Simulation summary

Q: What does r²SCAN+rVV10 give for As2Se2S (C2/m) (remark: without LO-TO splitting)?
A: The ω_max(Γ) is 328 cm-1.

Task: estimate the PET-OMat-S (machine-learned potential) result for La2GaNiO6 (R-3) (remark: without LO-TO splitting).
Answer: ω_max(Γ) 619 cm-1

Task: estimate the HSE06 result for ZnSn2C3N6 (C2/m) (at 16 GPa) (remark: without LO-TO splitting).
Answer: ω_max(Γ) 2092 cm-1

Q: What does r2SCAN give for Pb2P3O10 (Cm) (remark: has imaginary modes; without LO-TO splitting)?
A: The ω_max(Γ) is 1144 cm-1.

Q: What does r²SCAN+rVV10 give for HgGaSbTe (R3m) (remark: without LO-TO splitting)?
A: The ω_max(Γ) is 212 cm-1.

Task: estimate the r²SCAN+U result for Sr3CuFe2O8 (Pmm2) (remark: without LO-TO splitting).
Answer: ω_max(Γ) 611 cm-1

Task: estimate the r²SCAN+D3(BJ)-ATM result for CaTiF6 (Fm-3m) (ε_[110] = +2%, uniaxial) (remark: without LO-TO splitting).
Answer: ω_max(Γ) 656 cm-1

Q: What does PBEsol give for Fr2CuAgTiTe4 (C222) (remark: without LO-TO splitting)?
A: The ω_max(Γ) is 283 cm-1.

Task: estimate the rVV10 result for C18H10I2N2 (P21/c) (remark: without LO-TO splitting).
Answer: ω_max(Γ) 3449 cm-1

Task: estimate the r2SCAN result for KPO3 (Pnma) (remark: has imaginary modes; without LO-TO splitting).
Answer: ω_max(Γ) 1267 cm-1

Task: estimate the r²SCAN+D3(BJ)-ATM result for Zr2TiS3H3I3 (Cm) (remark: without LO-TO splitting).
Answer: ω_max(Γ) 1165 cm-1

Task: estimate the HSE06 result for Cs4Mg2SnSi (Amm2) (remark: without LO-TO splitting).
Answer: ω_max(Γ) 353 cm-1

Q: What does r2SCAN give for Sc2TeO6 (P321) (remark: without LO-TO splitting)?
A: The ω_max(Γ) is 780 cm-1.

Q: What does LDA give for Zr2S (P63/mmc) (ε_[0001] = +0.75%, uniaxial) (remark: without LO-TO splitting)?
A: The ω_max(Γ) is 331 cm-1.

Q: What does r²SCAN+D3(BJ) give for Mo2S2SeTe (P3m1) ((0001) in-plane biaxial strain of -3%, no out-of-plane cell relaxation) (remark: without LO-TO splitting)?
A: The ω_max(Γ) is 449 cm-1.

Task: estimate the HSE06 result for LaCu2Al (R-3m) (remark: without LO-TO splitting).
Answer: ω_max(Γ) 293 cm-1

Task: estimate the PET-OMat-S (machine-learned potential) result for TiNbCN (Pmma) (remark: without LO-TO splitting).
Answer: ω_max(Γ) 750 cm-1

Task: estimate the HISS result for Sc2NbGaC (P4/mmm) (remark: without LO-TO splitting).
Answer: ω_max(Γ) 680 cm-1

Task: estimate the PBEsol result for AgZn2InS4 (I-42m) (remark: without LO-TO splitting).
Answer: ω_max(Γ) 331 cm-1

Q: What does PBEsol0 give for LiFeF6 (R-3) (remark: without LO-TO splitting)?
A: The ω_max(Γ) is 704 cm-1.

Q: What does r2SCAN give for LaMgIrO6 (P312) (remark: has imaginary modes; without LO-TO splitting)?
A: The ω_max(Γ) is 759 cm-1.

Task: estimate the SOGGA result for Mg7Ga (Fm-3m) (remark: without LO-TO splitting).
Answer: ω_max(Γ) 284 cm-1

Task: estimate the MACE-MPA-0 (machine-learned potential) result for Pd5Sn (C2/m) (remark: without LO-TO splitting).
Answer: ω_max(Γ) 201 cm-1

Q: What does r2SCAN give for Pd6CuAu2Zn3 (Cmmm) (at 5 GPa) (remark: without LO-TO splitting)?
A: The ω_max(Γ) is 232 cm-1.